DFT results

Formula & Theory & Energy relative to the unstrained binaries [meV per cation] \\
\hline
Al20Ga28N48:Sn at a strain of −1% & HSE (32% exact exchange) & 26 \\